Computed values

Q: What does r²SCAN give for Cr1 H6 K1 Li2 (Pnnm)?
A: The hull distance is 50 meV atom⁻¹, the energy of cohesion is 2.43 eV atom⁻¹ and the density is 1.74 g/cm³.

Q: What does r2SCAN+U give for SrMoF7 (P21)?
A: The hull distance is 0.0 meV atom⁻¹ and the density is 4.52 g/cm³.